Calculated properties

| formula | symmetry | theory | wavenumber ν̃ of the most intense IR line [1/cm] | band strength A of the most intense IR absorption [km/mol] | total IR intensity [km/mol] | maximum polar LO phonon wavenumber [1/cm] |
|---|---|---|---|---|---|---|
| Ca2ScSbO6 | C2/m | r2SCAN | 631 | 1170 | 9058 | 784 |